Computed values

Q: What does DFT-PBEsol give for a neutral Ge vacancy (next to 2 Ni and 7 Pt) in Pt5NiGe3 (space group Cm) (27-atom cell, from the pure elements)?
A: The defect formation energy is 2.4 eV.